Simulation summary

According to rev-vdW-DF2, triclinic TaTiW8 (P-1, no. 2) has a conventional cell volume (10 atoms) of 160.2 Å³.

According to r²SCAN, rhombohedral Ge4Si (R-3m, no. 166) has a conventional cell volume (hexagonal axes) of 666.0 Å³, a number of atoms in the cell of 30 and a volume per atom of 22.20 Å³.

At the PET-OMat-S (machine-learned potential) level, cubic In3BN4 (P-43m, no. 215) shows a conventional cell volume of 102.6 Å³ and a number of formula units Z of 1.

At the PET-OMat-S (machine-learned potential) level, Rh2Pd3Pt3 (C222) shows a conventional cell volume (Z = 2) of 240.8 Å³ and a volume per atom of 15.05 Å³.

At the MACE-MPA-0 (machine-learned potential) level, hexagonal Nb5C6 (P6_3/mcm, no. 193) shows a conventional cell volume of 266.9 Å³, a number of formula units Z of 2 and a volume per atom of 12.13 Å³.

At the PET-OMat-S+D3(BJ) (machine-learned potential) level, tetragonal GaSi2P (I-42d, no. 122) shows a conventional cell volume (Z = 4) of 315.7 Å³.

According to r²SCAN, α-MnAs (P63/mmc) has a conventional cell volume of 69.44 Å³ and a number of atoms in the cell of 4.

According to r²SCAN+rVV10, triclinic C26H24N2O10S2Zn (P-1, no. 2) has a conventional cell volume (Z = 1) of 617.5 Å³.